Simulation summary

We ran r²SCAN on Ir2TaSi (Cmcm) and found that its cell volume V (Z = 4) is 235.2 Å³. We ran MEAM (force field) on 15R-SiC and found that its unit cell volume (hexagonal axes) is 310.6 Å³ and its number of atoms in the cell is 30. When Ba1 Ga2 In1 Zn1 (Imm2, #44) is calculated with PBEsol, the volume of the conventional unit cell (Z = 2) is 230.2 Å³ and the volume per atom is 23.02 Å³. When Ag1 Mg4 Ni3 (Cmmm, #65) is calculated with PBEsol, the unit cell volume (16 atoms) is 234.4 Å³. When Ir8 Ru1 (I4/mmm, #139) is calculated with PBEsol, the volume of the unit cell is 251.3 Å³, the number of formula units Z is 2 and the volume per atom is 13.96 Å³. When Al2 Ni1 Ru2 (I4mm, #107) is calculated with PET-OMat-S (machine-learned potential), the volume of the conventional unit cell (10 atoms) is 130.8 Å³. When Ag6 Au5 Sb1 (Immm, #71) is calculated with r²SCAN, the unit cell volume (24 atoms) is 432.2 Å³. We ran r²SCAN on weberite (Na2MgAlF7) and found that its conventional cell volume (44 atoms) is 511.7 Å³ and its volume per atom is 11.63 Å³. We ran PET-MAD-S 1.6 (machine-learned potential) on Ir1 Ti1 Zn2 (P2_1/m, #11) and found that its unit cell volume is 115.5 Å³, its number of formula units Z is 2 and its volume per atom is 14.44 Å³. We ran HSE06 on Pb3 S1 Se2 (Cmcm, #63) and found that its volume of the unit cell is 691.2 Å³ and its number of atoms in the cell is 24. We ran r2SCAN+rVV10 on RbBaP (P63/mmc) and found that its cell volume V is 192.3 Å³ and its number of formula units Z is 2. When Ge1 Si3 (Fmm2, #42) is calculated with PBE, the unit cell volume is 358.6 Å³, the number of formula units Z is 4 and the volume per atom is 22.42 Å³. When Hf3 Sc2 Si3 (P6_3/mcm, #193) is calculated with r²SCAN, the unit cell volume (16 atoms) is 294.9 Å³. We ran PBEsol on Co1 Fe1 Ni6 (Pmm2, #25) and found that its cell volume V is 83.95 Å³ and its number of formula units Z is 1. We ran HSE06+D3 on Br1 Cl1 O2 Tl2 (Pmm2, #25) and found that its unit cell volume is 134.1 Å³ and its number of formula units Z is 1. We ran SevenNet-0 (machine-learned potential) on tetragonal PdO (P42/mmc) and found that its volume of the unit cell is 52.31 Å³ and its number of atoms in the cell is 4.